{"compound": "SrPdF6", "space_group": "R-3", "method": "r²SCAN", "conventional cell volume (hexagonal axes, Z = 3) [Å³]": 303.6, "volume per atom [Å³]": 12.65}
{"compound": "KPd2Se3", "space_group": "P-3m1", "method": "r²SCAN", "unit-cell volume [Å³]": 310.0, "number of atoms in the cell": 12, "volume per atom [Å³]": 25.83}
{"compound": "W2N", "space_group": "P6_3/mmc, hexagonal", "method": "TM", "cell volume (Z = 2) [Å³]": 72.85}
{"compound": "ZrMo6S8", "space_group": "P1, triclinic", "method": "r²SCAN", "unit-cell volume [Å³]": 277.8, "number of formula units Z": 1}